Computed values

r²SCAN+U gives Mg₃MnO₄ (Pm3̄m, cubic) a ΔE to next VB (same spin) of 0.00 eV.
r²SCAN+rVV10 predicts that C₂₆H₂₄Br₂CoN₄O₈ (P1̄, triclinic) has a ΔE to next VB (same spin) of 0.04 eV and an absolute energy difference between the majority- and minority-spin VBMs of 0.21 eV.
r²SCAN+rVV10 predicts that CrW₂Se₂S₄ (R3m, rhombohedral) has a ΔE to next VB (same spin) of 0.30 eV.
r²SCAN gives AgCr₅S₈ (P2₁/m, monoclinic) a ΔE to next VB (same spin) of 0.03 eV.
r²SCAN+U predicts that ZnCoSi₂O₆ (C2/c, monoclinic) has a ΔE to next VB (same spin) of 0.04 eV.
r²SCAN+U gives In₂CrF₆ (P1̄, triclinic) a ΔE to next VB (same spin) of 0.96 eV.
r²SCAN predicts that Ba₃CaLa₂Cu₆O₁₃ (Cm, monoclinic) has a ΔE to next VB (same spin) of 0.11 eV.
r²SCAN predicts that Ba₂CrHO₃ (Immm, orthorhombic) has a ΔE to next VB (same spin) of 0.36 eV.
r²SCAN+rVV10 gives C6H8Cl2CuN2 (C2/m) a ΔE to next VB (same spin) of 0.00 eV.
r²SCAN+U+rVV10 predicts that MnGa₂I₄Br₄ (C2/m, monoclinic) has a ΔE to next VB (same spin) of 0.00 eV.
r²SCAN+U gives Li₃CuNi₂O₆ (C2/m, monoclinic) a ΔE to next VB (same spin) of 0.32 eV.
r²SCAN+rVV10 gives NpH₂Br₆ (Pnnm, orthorhombic) a ΔE to next VB (same spin) of 0.00 eV.
r²SCAN gives YIr2O6 (P-31m) a ΔE to next VB (same spin) of 0.01 eV.
r²SCAN predicts that NaNd₂OsO₆ (P2₁/c, monoclinic) has a ΔE to next VB (same spin) of 0.04 eV.
r²SCAN+U predicts that GaTaVO₆ (P4₂nm, tetragonal) has a ΔE to next VB (same spin) of 0.56 eV.
r²SCAN predicts that Pb₂Cu₃B₄O₁₁ (P2/c, monoclinic) has a ΔE to next VB (same spin) of 0.00 eV.